DFT results

At the HSE06 level, zinc blende indium(III) phosphide shows a lattice thermal conductivity in its best direction at 300 K by the Boltzmann equation in HSE06 of 81.54 W/(m K).
According to HSE06, Nb1 O5 Sb1 (Cc) (temperature: 300) has a lattice thermal conductivity in its best direction at 300 K by the Boltzmann equation in HSE06 of 17.43 W/(m K), a mean lattice thermal conductivity with one isotope of each element at 300 K by the Boltzmann equation in HSE06 of 13.53 W/(m K), a share of the heat-carrying phonons' scattering that is by four-phonon collisions at 300 K by the Boltzmann equation in HSE06 of 3.0 %, a free path beyond which half of the heat is carried at 300 K by the Boltzmann equation in HSE06 of 75.0 nm, a lattice thermal conductivity along a at 300 K by the Boltzmann equation in HSE06 of 9.86 W/(m K) and a lattice thermal conductivity along b at 300 K by the Boltzmann equation in HSE06 of 14.27 W/(m K).
At the HSE06 level, Be2 Cu1 Ga1 S4 (I$\bar{4}$) (temperature: 300) shows a lattice thermal conductivity in its best direction at 300 K by the Boltzmann equation in HSE06 of 15.60 W/(m K), a mean lattice thermal conductivity with one isotope of each element at 300 K by the Boltzmann equation in HSE06 of 15.62 W/(m K), a share of the heat-carrying phonons' scattering that is by four-phonon collisions at 300 K by the Boltzmann equation in HSE06 of 8.6 %, a free path beyond which half of the heat is carried at 300 K by the Boltzmann equation in HSE06 of 248.6 nm, a lattice thermal conductivity along a at 300 K by the Boltzmann equation in HSE06 of 15.60 W/(m K) and a lattice thermal conductivity along b at 300 K by the Boltzmann equation in HSE06 of 15.60 W/(m K).
At the HSE06 level, Ho4 O12 Zr3 (P$\bar{1}$) shows a lattice thermal conductivity in its best direction at 300 K by the Boltzmann equation in HSE06 of 6.63 W/(m K).
According to HSE06, Hf1 O4 Sn1 (C2/c) has a lattice thermal conductivity in its best direction at 300 K by the Boltzmann equation in HSE06 of 6.82 W/(m K).
According to HSE06, stishovite (silicon dioxide) (P4$_2$/mnm) has a lattice thermal conductivity in its best direction at 300 K by the Boltzmann equation in HSE06 of 125.74 W/(m K).
At the HSE06 level, As10 Be10 Mg1 Mn4 (C2/m) (temperature: 300) (remark: without scattering by spins) shows a lattice thermal conductivity in its best direction at 300 K by the Boltzmann equation in HSE06 of 3.68 W/(m K), a mean lattice thermal conductivity with one isotope of each element at 300 K by the Boltzmann equation in HSE06 of 3.35 W/(m K), a lattice thermal conductivity along a at 300 K by the Boltzmann equation in HSE06 of 3.68 W/(m K), a lattice thermal conductivity along b at 300 K by the Boltzmann equation in HSE06 of 3.50 W/(m K) and a lattice thermal conductivity along c at 300 K by the Boltzmann equation in HSE06 of 2.86 W/(m K).
At the HSE06 level, As1 K1 Mg1 (P4/nmm) (temperature: 300) shows a lattice thermal conductivity in its best direction at 300 K by the Boltzmann equation in HSE06 of 5.47 W/(m K), a mean lattice thermal conductivity with one isotope of each element at 300 K by the Boltzmann equation in HSE06 of 4.31 W/(m K), a share of the heat-carrying phonons' scattering that is by four-phonon collisions at 300 K by the Boltzmann equation in HSE06 of 13.0 %, a free path beyond which half of the heat is carried at 300 K by the Boltzmann equation in HSE06 of 20.5 nm, a lattice thermal conductivity along a at 300 K by the Boltzmann equation in HSE06 of 5.47 W/(m K) and a lattice thermal conductivity along b at 300 K by the Boltzmann equation in HSE06 of 5.47 W/(m K).